r²SCAN predicts that Rh2SbTe (space group P-6m2) has a width of the hyperbolic frequency range of 0.00 eV and an average interband contribution to Im(ε) in the 800–2500 nm range of 30.
r²SCAN gives AlPtNiLa (space group R3m) a width of the hyperbolic frequency range of 0.00 eV and an average interband contribution to Im(ε) in the 800–2500 nm range of 29.
r2SCAN+rVV10 predicts that Ag3NaCl6 (space group Cmmm) has a width of the hyperbolic frequency range of 0.56 eV and an average interband contribution to Im(ε) in the 800–2500 nm range of 8.0.
r2SCAN+rVV10 predicts that Bi2SbAs (space group R3m) has a width of the hyperbolic frequency range of 0.00 eV and an average interband contribution to Im(ε) in the 800–2500 nm range of 17.
r²SCAN gives Pd7Ge2Te (space group I4/mmm) a width of the hyperbolic frequency range of 0.00 eV and an average interband contribution to Im(ε) in the 800–2500 nm range of 28.
r²SCAN gives Cu10YLa (space group Pmmm) a width of the hyperbolic frequency range of 0.00 eV and an average interband contribution to Im(ε) in the 800–2500 nm range of 40.
r²SCAN predicts that Y3Ru2Zn4 (space group C2/m) has a width of the hyperbolic frequency range of 0.00 eV and an average interband contribution to Im(ε) in the 800–2500 nm range of 39.
r²SCAN predicts that RhNb (space group Pmma) has a width of the hyperbolic frequency range of 0.00 eV and an average interband contribution to Im(ε) in the 800–2500 nm range of 57.